1. Au4GaGe (P2/m): r²SCAN elastic constant C46 -6.6 GPa
2. V3Mo3Si2 (Pmm2): r²SCAN elastic constant C44 121 GPa, elastic constant C55 130 GPa, elastic constant C66 126 GPa
3. SrPtN (P42/mmc): r²SCAN elastic constant C11 301 GPa, elastic constant C12 72.5 GPa, elastic constant C13 49.9 GPa, elastic constant C33 123 GPa, elastic constant C44 34.9 GPa, elastic constant C66 27.1 GPa
4. Gd3MnB7 (Cmcm): r²SCAN elastic constant C44 141 GPa, elastic constant C55 150 GPa, elastic constant C66 144 GPa
5. Fe3Ir8 (C2/m): r²SCAN elastic constant C44 207 GPa, elastic constant C55 157 GPa, elastic constant C66 204 GPa, elastic constant C15 -32.5 GPa, elastic constant C25 -13.7 GPa, elastic constant C35 45.2 GPa
6. SnIr2S5 (P2/m): r2SCAN+rVV10 elastic constant C44 10.7 GPa, elastic constant C55 24.3 GPa, elastic constant C66 60.1 GPa, elastic constant C15 3.3 GPa, elastic constant C25 8.3 GPa, elastic constant C35 -2.5 GPa
7. Zr6Pd7Al16 (Fm-3m): r²SCAN elastic constant C11 245 GPa, elastic constant C12 89.3 GPa, elastic constant C44 99.4 GPa
8. SrAg3Ni4O12 (Im-3): r2SCAN+U elastic constant C11 284 GPa, elastic constant C12 118 GPa, elastic constant C44 90.6 GPa